{"compound": "an amorphous solid of 72.2% SiO2, 27.8% Na2O by moles", "method": "r²SCAN+rVV10", "remark": "a learned potential made the glass", "dens. [g/cm³]": 2.42}
{"compound": "amorphous Y71Si29 oxide", "method": "r²SCAN+rVV10", "remark": "a learned potential made the glass", "dens. [g/cm³]": 4.55}
{"compound": "rhombohedral RuPoBr6", "space_group": "R-3", "method": "r²SCAN+rVV10", "mass per unit volume [g/cm³]": 5.93, "energy relative to the most stable decomposition products [meV/atom]": 77, "cohesive energy [eV per atom]": 2.63}
{"compound": "trigonal Ga3NAs2", "space_group": "P3m1", "method": "r²SCAN", "mass per unit volume [g/cm³]": 5.492, "mean NN distance [Å]": 2.203, "a [Å]": 3.757, "c-axis lattice parameter [Å]": 9.227, "mean first-shell distance at the Ga site [Å]": 2.287}
{"compound": "Cd2BeTe3", "space_group": "Cc", "method": "r²SCAN+rVV10", "mass per unit volume [g/cm³]": 5.71, "energy relative to the most stable decomposition products [meV/atom]": 17, "cohesive energy [eV per atom]": 2.82}
{"compound": "monoclinic Zr2GeO6", "space_group": "C2/c", "method": "r²SCAN", "mass per unit volume [g/cm³]": 5.88, "energy relative to the most stable decomposition products [meV/atom]": 31, "cohesive energy [eV per atom]": 6.67}
{"compound": "tetragonal TaPt4Ni4 intermetallic", "space_group": "I4/mmm", "method": "GGA-PBEsol", "mass per unit volume [g/cm³]": 16.53, "mean NN distance [Å]": 2.600, "a [Å]": 7.953, "c-axis lattice parameter [Å]": 3.800, "⟨d_NN⟩ (Ta site, 12-fold coordination) [Å]": 2.688}
{"compound": "perovskite RbUO3", "method": "r²SCAN", "mass per unit volume [g/cm³]": 7.59, "energy relative to the most stable decomposition products [meV/atom]": -62, "cohesive energy [eV per atom]": 6.13}
{"compound": "tetragonal CsLiAu2 intermetallic", "space_group": "I-42d", "method": "r²SCAN", "mass per unit volume [g/cm³]": 7.07, "energy relative to the most stable decomposition products [meV/atom]": 228, "cohesive energy [eV per atom]": 2.49}
{"compound": "amorphous Sb29Te71", "method": "r²SCAN+rVV10", "remark": "a learned potential made the glass", "dens. [g/cm³]": 5.87}
{"compound": "amorphous 55.1ZnO·26.8Ga2O3·18.1In2O3", "method": "r²SCAN+rVV10", "remark": "a learned potential made the glass", "dens. [g/cm³]": 5.71}
{"compound": "rhombohedral Cr3VO6 (chromium vanadium oxide)", "space_group": "R-3", "method": "r²SCAN+U+rVV10", "mass per unit volume [g/cm³]": 5.16, "energy relative to the most stable decomposition products [meV/atom]": 1}